Computed values

Within BEEF-vdW, hexagonal Ni$_{2}$InSn (P$\bar{6}$m2, #187) is found to have a unit cell volume (4 atoms) of 72.56 Å³.
orthorhombic GaInNAs (Pmn2$_{1}$, #31) was studied in optB88-vdW, where its unit cell volume equals 155.0 Å³ and its number of atoms in the cell equals 8.
Within r²SCAN, tetragonal CdHgZn$_{2}$Te$_{4}$ (P$\bar{4}$2m, #111) is found to have a cell volume of 254.5 Å³, a number of formula units Z of 1 and a volume per atom of 31.81 Å³.
Tl3Al2GaSe4Te2 (Cm) was studied in PET-OMAD-S+D3(BJ) (machine-learned potential), where its cell volume equals 662.4 Å³ and its number of atoms in the cell equals 24.
Within r²SCAN, orthorhombic Sc$_{3}$AgAl (Cmcm, #63) is found to have a unit cell volume of 420.0 Å³ and a number of formula units Z of 4.
Cd2Zn3SeTe4 (R3m) was studied in PBEsol, where its unit-cell volume (hexagonal axes) equals 876.4 Å³ and its number of atoms in the cell equals 30.
kesterite AgCuZnSnSe$_{4}$ was studied in r²SCAN+rVV10, where its volume of the conventional unit cell equals 388.5 Å³ and its number of atoms in the cell equals 16.
Within PBEsol, Al2PAs (R3m) is found to have a unit cell volume (hexagonal axes, 12 atoms) of 263.6 Å³.
Within r²SCAN, Na2SiH6 (Fm-3m) is found to have a conventional cell volume of 351.7 Å³, a number of atoms in the cell of 36 and a volume per atom of 9.770 Å³.
Within r²SCAN+rVV10, triclinic PdIn$_{2}$GeTe$_{5}$ (P1, #1) is found to have a cell volume V of 1622 Å³ and a number of formula units Z of 6.
Within non-SCC DFTB (tight binding), SiO2 (Ama2) is found to have a volume of the conventional unit cell of 339.5 Å³ and a number of formula units Z of 8.
Within Stillinger-Weber (force field), 8H-ZnS is found to have a volume of the conventional unit cell of 315.9 Å³ and a number of formula units Z of 8.
Within PBE, Cs2SrZnBr6 (I4/m) is found to have a unit cell volume of 730.3 Å³ and a number of atoms in the cell of 20.
Within PET-MAD-S 1.6 (machine-learned potential), tetragonal Ir$_{2}$Ag$_{2}$AlAs (P4mm, #99) is found to have a unit cell volume of 101.8 Å³, a number of atoms in the cell of 6 and a volume per atom of 16.96 Å³.
cubic Sn$_{3}$SiC$_{4}$ (P$\bar{4}$3m, #215) was studied in PET-OMat-S+D3(BJ) (machine-learned potential), where its cell volume V equals 115.1 Å³ and its number of formula units Z equals 1.
monoclinic CdBe$_{2}$SeS$_{2}$ (Cc, #9) was studied in HSE06, where its volume of the conventional unit cell (Z = 4) equals 438.0 Å³ and its volume per atom equals 18.25 Å³.
Within r²SCAN, monoclinic TiSnSi$_{2}$O$_{8}$ (Pm, #6) is found to have a volume of the conventional unit cell (Z = 1) of 113.8 Å³.
Within r²SCAN, orthorhombic Rb$_{2}$H$_{2}$Cl$_{3}$F (Fmm2, #42) is found to have a unit cell volume of 784.0 Å³ and a number of formula units Z of 4.
cubic Pb$_{4}$Te$_{3}$Se (Pm$\bar{3}$m, #221) was studied in PW91, where its volume of the conventional unit cell equals 270.9 Å³ and its number of formula units Z equals 1.
B2 CoFe was studied in WC, where its cell volume V equals 22.30 Å³ and its number of atoms in the cell equals 2.
Within LDA, cubic Sr$_{2}$HfGeO$_{6}$ (Fm$\bar{3}$m, #225) is found to have a unit cell volume (Z = 4) of 480.7 Å³.
tetragonal NaGdCu$_{2}$F$_{8}$ (I422, #97) was studied in PBE+U, where its unit cell volume equals 318.7 Å³ and its number of formula units Z equals 2.
Within rVV10, Bi3InSe6 (R3m) is found to have a unit cell volume (hexagonal axes) of 870.6 Å³ and a number of atoms in the cell of 30.
Within MACE-MPA-0 (machine-learned potential), tetragonal Sc$_{2}$AlN$_{3}$ (I4/mmm, #139) is found to have a conventional cell volume (12 atoms) of 128.5 Å³.